{"compound": "CaO3Rh", "space_group": "P6322, hexagonal", "method": "DFT (r2SCAN)", "conventional cell volume [Å³]": 133.7, "number of atoms in the cell": 10, "volume per atom [Å³]": 13.37}
{"compound": "AlInN8Sc6", "space_group": "Pm, monoclinic", "method": "PET-OMat-S+D3(BJ) (machine-learned potential)", "unit cell volume [Å³]": 177.0, "number of atoms in the cell": 16}
{"compound": "Ca2MnS3", "space_group": "Pnma, orthorhombic", "method": "r²SCAN+rVV10", "unit cell volume [Å³]": 511.4, "number of atoms in the cell": 24, "volume per atom [Å³]": 21.31}
{"compound": "Rb3Se4V", "space_group": "I-43m, cubic", "method": "DFT-LDA", "unit cell volume [Å³]": 505.4, "number of formula units Z": 2, "volume per atom [Å³]": 31.59}
{"compound": "BiNi4Sn3", "space_group": "Cm, monoclinic", "method": "DFT (r2SCAN)", "volume of the unit cell [Å³]": 280.2, "number of formula units Z": 2}
{"compound": "C12H8AgF3N2O4S", "space_group": "P-1", "method": "r²SCAN+rVV10", "unit cell volume [Å³]": 674.6, "number of formula units Z": 2}
{"compound": "W6Mo", "space_group": "R-3", "method": "DFT (r2SCAN)", "unit cell volume (hexagonal axes) [Å³]": 334.6, "number of atoms in the cell": 21}
{"compound": "Cd4Se5Sn", "space_group": "I4/mmm, tetragonal", "method": "DFT (PBEsol)", "unit cell volume [Å³]": 461.6, "number of atoms in the cell": 20, "volume per atom [Å³]": 23.08}
{"compound": "Sr2CdGe2OS6", "space_group": "P-421m", "method": "DFT (r2SCAN)", "volume of the conventional unit cell (24 atoms) [Å³]": 583.0, "volume per atom [Å³]": 24.29}
{"compound": "AsB2Sb", "space_group": "P-4m2, tetragonal", "method": "SCAN", "cell volume V (4 atoms) [Å³]": 63.33}
{"compound": "Cl2Cr3O2", "space_group": "C2/m, monoclinic", "method": "r²SCAN+U+rVV10", "unit cell volume (Z = 2) [Å³]": 219.1, "volume per atom [Å³]": 15.65}
{"compound": "PH3", "space_group": "Ama2", "method": "HSE06+D3(BJ)", "unit-cell volume [Å³]": 217.6, "number of atoms in the cell": 16}
{"compound": "beta-HfNBr", "space_group": "R-3m", "method": "DFT (r2SCAN)", "cell volume (hexagonal axes, 18 atoms) [Å³]": 342.2}
{"compound": "Fe2Co3Ga", "space_group": "P-3m1", "method": "DFT (r2SCAN)", "unit-cell volume (Z = 1) [Å³]": 68.46}
{"compound": "CaCuP", "space_group": "P63/mmc", "method": "hybrid DFT (HSE06)", "cell volume (Z = 2) [Å³]": 111.5}
{"compound": "CGaTi3", "space_group": "Cmcm, orthorhombic", "method": "DFT (PBEsol)", "unit cell volume (20 atoms) [Å³]": 275.0, "volume per atom [Å³]": 13.75}
{"compound": "BaSb", "space_group": "P-62m, hexagonal", "method": "r²SCAN+rVV10", "conventional cell volume [Å³]": 514.6, "number of formula units Z": 6}
{"compound": "LiNaNb2S4", "space_group": "P-3m1, trigonal", "method": "PET-OMAD-S (machine-learned potential)", "unit-cell volume (8 atoms) [Å³]": 131.5, "volume per atom [Å³]": 16.44}
{"compound": "PbSnSSe", "space_group": "Amm2", "method": "DFT (PBEsol)", "unit-cell volume (Z = 2) [Å³]": 203.4}
{"compound": "Ge2O6TiZr", "space_group": "P4/mmm, tetragonal", "method": "DFT (PBEsol)", "unit cell volume [Å³]": 125.8, "number of formula units Z": 1}
{"compound": "BiCr2LiO6", "space_group": "R3, rhombohedral", "method": "DFT (r2SCAN)", "unit cell volume (hexagonal axes) [Å³]": 314.4, "number of atoms in the cell": 30}
{"compound": "Mg3S2Te", "space_group": "Cmc21, orthorhombic", "method": "r²SCAN+rVV10", "unit cell volume (Z = 4) [Å³]": 614.9}
{"compound": "O7TcV2", "space_group": "Cmmm, orthorhombic", "method": "r²SCAN+U", "volume of the unit cell [Å³]": 292.6, "number of atoms in the cell": 20}
{"compound": "Ba5Sb4", "space_group": "Cmce", "method": "MS-PBEl", "unit cell volume [Å³]": 1520, "number of atoms in the cell": 36, "volume per atom [Å³]": 42.22}
{"compound": "Ge2Si4W3", "space_group": "C2/m, monoclinic", "method": "DFT (r2SCAN)", "volume of the conventional unit cell [Å³]": 251.5, "number of atoms in the cell": 18}
{"compound": "As6Ba3Ir3Ni2Ru", "space_group": "F222, orthorhombic", "method": "PET-OMat-S (machine-learned potential)", "conventional cell volume (Z = 4) [Å³]": 1289, "volume per atom [Å³]": 21.48}
{"compound": "Ba2KOSb", "space_group": "P4/mmm, tetragonal", "method": "ωB97X", "volume of the conventional unit cell [Å³]": 157.1, "number of atoms in the cell": 5, "volume per atom [Å³]": 31.42}
{"compound": "niobium oxide arsenate", "space_group": "P4/n, tetragonal", "method": "PET-OMat-S (machine-learned potential)", "cell volume V (14 atoms) [Å³]": 187.3, "volume per atom [Å³]": 13.38}
{"compound": "potassium dimolybdate", "space_group": "P-1, triclinic", "method": "RPBE", "remark": "it relaxed far from the starting structure", "unit cell volume [Å³]": 423.7, "number of formula units Z": 2, "volume per atom [Å³]": 19.26}
{"compound": "chalcopyrite AgInSe2", "space_group": "I-42d", "method": "r²SCAN+rVV10", "unit cell volume [Å³]": 441.6, "number of atoms in the cell": 16}
{"compound": "AlC2MgTi4", "space_group": "P-6m2, hexagonal", "method": "SOGGA", "conventional cell volume [Å³]": 114.4, "number of atoms in the cell": 8, "volume per atom [Å³]": 14.30}
{"compound": "Mg5Pt3", "space_group": "I4/mcm, tetragonal", "method": "PET-OMat-S (machine-learned potential)", "conventional cell volume (32 atoms) [Å³]": 569.6, "volume per atom [Å³]": 17.80}